- Gd₂NF₃ (C2/m): r2SCAN paramagnetic Curie temperature θp -11 K
- CsRbTcO4 (P21/m): r2SCAN paramagnetic Curie temperature θp -2.0 K
- ZnPdScO₄ (C2/c): r2SCAN paramagnetic Curie temperature θp -22 K
- HfFe₂Al₅ (I4/mmm): r2SCAN paramagnetic Curie temperature θp 1270 K
- CsTlCuCl₄ (P2₁/m): r²SCAN+U+rVV10 paramagnetic Curie temperature θp -4.6 K
- Ti₃Ni₂In₃ (P6̄2m): r2SCAN paramagnetic Curie temperature θp 107 K
- TiV₄S₈ (P6₃/mmc): r2SCAN paramagnetic Curie temperature θp -324 K
- PaMo₄O₁₂ (I4/mmm): r2SCAN paramagnetic Curie temperature θp -93 K
- ScFeP (P-62m): r2SCAN paramagnetic Curie temperature θp -179 K
- CoSbAsO6 (P-31c): r²SCAN+U paramagnetic Curie temperature θp -25 K
- CuMg₂(PO₄)₂ (P1̄): r²SCAN+U paramagnetic Curie temperature θp 3.7 K
- KPbCo₂Br₈ (R3̄): r2SCAN paramagnetic Curie temperature θp 63 K
- CoBPO4(OH)2 (P3121): r²SCAN+U paramagnetic Curie temperature θp 3.7 K
- Y₃BiRu₄O₁₄ (R3̄m): r2SCAN paramagnetic Curie temperature θp -466 K
- Ca2AgF6 (P-1): r2SCAN paramagnetic Curie temperature θp 5.4 K
- GdTeCl (P4/nmm): r²SCAN+rVV10 paramagnetic Curie temperature θp -0.16 K